When Ag3SbO3 [P-31m] is calculated with r2SCAN+rVV10, the cell volume is 203.3 Å³ and the number of formula units Z is 2.